Calculated properties

At the HSE06 + spin-orbit coupling level, free carriers (electrons) in strontium molybdenum oxide (Sr<sub>2</sub>MoO<sub>5</sub>) in P1 shows a thermopower at 300 K for a doping level of 1e+18 cm⁻³ of -705 uV/K, a thermopower at 300 K for a doping level of 1e+19 cm⁻³ of -507 uV/K, a thermopower at 300 K for a doping level of 1e+20 cm⁻³ of -310 uV/K and a thermopower at 300 K for a doping level of 1e+21 cm⁻³ of -124 uV/K. According to HSE06, zircon-type gadolinium orthovanadate (temperature: 300) has a relative weight of the four-phonon channel in the scattering of phonons that carry heat, from HSE06-based Boltzmann transport at 300 K of 6.5 % and a mean free path above which phonons carry half of the heat at 300 K (Boltzmann transport, HSE06) of 35.7 nm. According to PBEsol, Ta2WTi3 in Amm2 has a theoretical energy gap of 0.00 eV. At the r²SCAN level, hafnium indium boride (Hf<sub>5</sub>In<sub>3</sub>B) in P6<sub>3</sub>/mcm shows an unscreened Drude plasma frequency ħω_p of 2.91 eV, a minimum unscreened ħω_p over polarizations of 1.49 eV, a lowest-energy plasmon of 14.46 eV, a negative of the ratio of the real to the imaginary part of the permittivity at 633 nm of 0.01, a solar absorptance at zero transmittance of 45 % and a T<sub>lum</sub> (film thickness 10 nm) of 26 %. According to r²SCAN+rVV10, C<sub>7</sub>H<sub>7</sub>NO<sub>6</sub>Zn in C2/c has an in-plane electron effective mass of 4.7 mₑ, an electron density-of-states effective mass of 4.9 mₑ, a CB effective density of states at 300 K of 2.7e+20 cm^-3, an energy separation to the next conduction band of 0.00 eV, a valence-band hole effective mass of 5.1 mₑ and an in-plane m<sub>h</sub>* of 5.5 mₑ. At the r²SCAN + spin-orbit coupling level, holes in HfS2 in P63/mmc (remark: The undoped crystal's own electrons and holes change the coefficient by 10 μV/K or more up to 10¹⁸ per cm³ at 900 K, and the second set's often at heavier doping and lower temperature too. Those values hang on the gap, and on giving electrons and holes the same relaxation time. r2SCAN usually makes a gap too narrow. HSE06 gives these bands a gap of 1.82 eV) shows a thermopower at 300 K for a doping level of 1e+18 cm⁻³ of 628 uV/K, a thermopower at 300 K for a doping level of 1e+19 cm⁻³ of 430 uV/K, a thermopower at 300 K for a doping level of 1e+20 cm⁻³ of 236 uV/K and a thermopower at 300 K for a doping level of 1e+21 cm⁻³ of 65 uV/K. At the r²SCAN level, the Ta-Fe-Co compound Ta<sub>2</sub>FeCo in Amm2 shows a L* of 80, an a* (CIELAB colour) of 0.00, a yellowness (b*) of 1 and a C* value in CIELAB color space of 1. According to r²SCAN, Zr2N2Se in P63/mmc has a magnitude of the N quadrupole coupling constant of 0.362 MHz, a highest ν<sub>NQR</sub>(N) of 0.272 MHz, a V<sub>zz</sub> at the Se nucleus of 6.57 ×10²¹ V/m² and a η<sub>Q</sub>(Se) of 0.00. At the r²SCAN+rVV10 level, C-type Lu<sub>2</sub>O<sub>3</sub> (100) covered by cubic CaO (100) shows a separation work of 1.27 J/m², a d<sub>min</sub> (film–substrate) of 2.12 Å and an interface dipole potential step ΔV of -0.449 eV. At the r²SCAN+rVV10 level, Sn<sub>2</sub>GeI<sub>6</sub> in R-3 shows a magnetization M of 0.00 μ_B/atom. At the r²SCAN level, Bi<sub>2</sub>GeO<sub>5</sub> in Cm shows an average second-order on-site IFC of Bi atoms of 211 N/m, an average second-order on-site IFC of Ge atoms of 504 N/m and an average second-order on-site IFC of O atoms of 201 N/m. At the HSE06 level, scandium nickel antimonide (Sc<sub>2</sub>NiSb) in Amm2 shows a lowest zone-center optical phonon frequency (negative if imaginary) of 96.73 cm-1.